{"compound": "Ca2LaAg", "space_group": "P4mm", "method": "r²SCAN", "G-modulus [GPa]": 14.6, "Young's modulus [GPa]": 36.9, "Poisson's ratio": 0.26, "theoretical density [g/cc]": 3.96, "bulk modulus (K) [GPa]": 25.8, "universal elastic anisotropy (A_U)": 0.30}
{"compound": "HgSnBi2", "space_group": "R-3m", "method": "r2SCAN+rVV10", "G-modulus [GPa]": 17.7, "Young's modulus [GPa]": 48.0, "Poisson's ratio": 0.35, "theoretical density [g/cc]": 10.3, "bulk modulus (K) [GPa]": 54.7, "universal elastic anisotropy (A_U)": 5.4}
{"compound": "ScZrFe4", "space_group": "F-43m", "method": "r²SCAN", "G-modulus [GPa]": 81, "Young's modulus [GPa]": 202}
{"compound": "TaPd6Zn", "space_group": "P4/mmm", "method": "r²SCAN", "G-modulus [GPa]": 76.1, "Young's modulus [GPa]": 202, "Poisson's ratio": 0.32, "theoretical density [g/cc]": 12.3, "bulk modulus (K) [GPa]": 191, "universal elastic anisotropy (A_U)": 0.76}